1. Zr3Ni4Ge2Si2 in Immm, orthorhombic: GGA-PBEsol cell volume V 314.3 Å³, number of atoms in the cell 22
2. CsBaBi in F-43m, cubic: GGA-PBE cell volume V (12 atoms) 672.0 Å³